Crystal, Space group, Case, Functional, Remark, Result
chalcopyrite beryllium silicon nitride, No. 122, antisite Si on the N sublattice, r²SCAN with HSE06 band edges, -, unpaired-spin count for q = +3 0.00; unpaired-spin count for q = +2 1; unpaired-spin count for q = +1 2; unpaired-spin count for q = 0 1; unpaired-spin count for q = -1 0.00
Ba7Zr(BO3)6, No. 148, "O-site vacancy, 18f site at (0.04, 0.87, 0.17)", r²SCAN with HSE06 band edges, -, unpaired-spin count for q = +2 0.00; unpaired-spin count for q = +1 1; unpaired-spin count for q = 0 0.00; unpaired-spin count for q = -1 1; unpaired-spin count for q = -2 0.00
CuGaSeS, No. 24, S-site vacancy, r²SCAN with HSE06 band edges, -, unpaired-spin count for q = +2 0.00; unpaired-spin count for q = 0 0.00; unpaired-spin count for q = -1 1; unpaired-spin count for q = -2 0.00
Lu3Ga5O12, Ia-3d, Mg on Lu's site, r²SCAN with HSE06 band edges, further charges may be stable, unpaired-spin count for q = 0 1; unpaired-spin count for q = -1 0.00
alpha-BaZn2As2, No. 62, "antisite As on the Zn sublattice, 4c position, (x, y, z) = (0.05, 0.25, 0.62)", r²SCAN with HSE06 band edges, -, unpaired-spin count for q = +1 0.00; unpaired-spin count for q = 0 1; unpaired-spin count for q = -1 0.00
BaGe2P2, No. 105, "Ge-site vacancy, 4e (0.17, 0.5, 0.62)", r²SCAN with HSE06 band edges, -, unpaired-spin count for q = +2 0.00; unpaired-spin count for q = +1 1; unpaired-spin count for q = 0 0.00
clinopyroxene CaMgGe2O6, -, Li substitutional on Ca, r²SCAN with HSE06 band edges, -, unpaired-spin count for q = +2 1; unpaired-spin count for q = +1 0.00; unpaired-spin count for q = 0 1; unpaired-spin count for q = -1 0.00
AgVO3·H2O, No. 62, Ag interstitial, r²SCAN+rVV10 with HSE06 band edges, further charges may be stable, unpaired-spin count for q = +1 0.00; unpaired-spin count for q = 0 1
Al4SnO7, No. 31, "F substitutional on O, Wyck. 4b, frac. coords. 0.15 0.2 0.66", r²SCAN with HSE06 band edges, -, unpaired-spin count for q = +1 0.00; unpaired-spin count for q = 0 1; unpaired-spin count for q = -1 0.00
CdZnSe2, No. 31, antisite Se on the Zn sublattice, r²SCAN+rVV10 with HSE06 band edges, -, unpaired-spin count for q = +1 1; unpaired-spin count for q = 0 0.00; unpaired-spin count for q = -2 0.00
monoclinic magnesium wolframate, -, W interstitial, r²SCAN with HSE06 band edges, further charges may be stable, unpaired-spin count for q = +6 0.00; unpaired-spin count for q = +4 0.00; unpaired-spin count for q = +3 1; unpaired-spin count for q = +2 0.00; unpaired-spin count for q = +1 1
4H-SiC, P63mc, "H on C's site, site 2a at 0 0 0.19", r²SCAN with HSE06 band edges, further charges may be stable, unpaired-spin count for q = +3 0.00; unpaired-spin count for q = +1 0.00; unpaired-spin count for q = 0 1; unpaired-spin count for q = -1 0.00